Simulation summary

When trigonal Ni$_{2}$In$_{3}$ in P-3m1 is calculated with HSE06 hybrid DFT, the volume of the conventional unit cell (5 atoms) is 87.99 Å³ and the volume per atom is 17.60 Å³.
We ran r2SCANh on trigonal RbAu$_{3}$Se$_{2}$ in P-3m1 and found that its unit-cell volume (Z = 1) is 180.5 Å³ and its volume per atom is 30.09 Å³.
When trigonal BaHgSbH in P3m1 is calculated with HSE06 hybrid DFT, the unit cell volume is 103.6 Å³ and the number of formula units Z is 1.
We ran r2SCAN+D4 on senarmontite (Sb$_{2}$O$_{3}$) and found that its unit-cell volume is 1385 Å³ and its number of formula units Z is 16.
We ran DFT (PBEsol) on orthorhombic Hf$_{3}$PAs in Cmcm and found that its cell volume is 379.2 Å³ and its number of formula units Z is 4.
We ran BLYP on trigonal LaYCu$_{2}$S$_{4}$ in P-3m1 and found that its unit-cell volume is 234.6 Å³ and its number of atoms in the cell is 8.
We ran DFT (PBEsol) on orthorhombic Cu$_{2}$SnS$_{2}$Te in Imm2 and found that its unit cell volume is 263.5 Å³ and its number of atoms in the cell is 12.
When cubic KOsO$_{3}$ in Pm-3m is calculated with r2SCAN+rVV10, the unit cell volume is 58.50 Å³ and the number of formula units Z is 1.
We ran PET-OMat-S (machine-learned potential) on monoclinic Co$_{4}$Pd$_{3}$Pt$_{2}$Ni$_{4}$ in Cm and found that its conventional cell volume (26 atoms) is 331.9 Å³ and its volume per atom is 12.77 Å³.
We ran r2SCAN+rVV10 on cubic LiAgBe$_{4}$ in F-43m and found that its cell volume V is 240.2 Å³ and its number of formula units Z is 4.
We ran r2SCAN meta-GGA on monoclinic BaSr$_{2}$Ca$_{2}$Ge$_{2}$N$_{6}$ in C2/m and found that its conventional cell volume (Z = 4) is 878.3 Å³.
We ran PBEsol+D3(BJ) on SiBr4 in I-43m and found that its unit-cell volume is 355.3 Å³ and its number of atoms in the cell is 10.
We ran DFT-LDA on orthorhombic Ag$_{3}$Sb in Pmm2 and found that its unit-cell volume (Z = 1) is 73.80 Å³.
When monoclinic Hg$_{2}$Mg$_{7}$ZnSe$_{2}$Te$_{8}$ in Cm is calculated with PET-OMat-S (machine-learned potential), the unit-cell volume is 1318 Å³, the number of formula units Z is 2 and the volume per atom is 32.94 Å³.
When tetragonal MoNi$_{2}$Ga in P4/mmm is calculated with DFT (PBEsol), the conventional cell volume (Z = 1) is 48.99 Å³ and the volume per atom is 12.25 Å³.
When trigonal TiNi$_{3}$Al$_{2}$ in P-3m1 is calculated with MEAM (force field), the unit-cell volume is 73.25 Å³, the number of formula units Z is 1 and the volume per atom is 12.21 Å³.